| Crystal | Space group | System | Theory | Remark | Result |
|---|---|---|---|---|---|
| ZnCr₃O(PO₄)₃ | P2₁/m, #11 | - | r2SCAN+U | - | hole effective mass along the b axis 3.1 m_0 |
| InGaZnO₄ | P2/m, #10 | Sn–Zn complex (Sn_{Ga}–Zn_{Ga}), an ordered alloy | HSE06 | shallow levels aren't counted | highest stable q 1 e; lowest stable charge state 0 e |
| MnCoGe | Pnma, #62 | - | MACE-MPA-0 (machine-learned potential) | - | volume 13.2 Å^3/atom |
| RuNbO5 | P21/c | - | r2SCAN+rVV10 | - | volume 11.5 Å^3/atom |
| PbMgNiO4 | Imma | - | r2SCAN+U shifted to the HSE06 gap | - | calculated absorption threshold measured from the band-gap energy 1.19 eV; energy at which direct absorption first reaches 10 per micrometre 3.90 eV; coefficient of direct absorption for 589 nm light 0.013 per μm; ideal solar cell efficiency for a 0.5 μm thick absorber with direct absorption only 3.0 % |
| CaHf₂Zr₃N₆ | C2/m, #12 | - | r2SCAN | - | B0 239 GPa |
| Ba₃AlSb₃ | Cmce, #64 | - | HSE06 | - | calculated Eg^dir 0.98 eV; calculated band gap including spin-orbit coupling 0.80 eV |
| RhTeBr | C2/m | - | TPSS | doubtful: it includes the strain energy of another functional's geometry | E_form -0.42 eV per atom |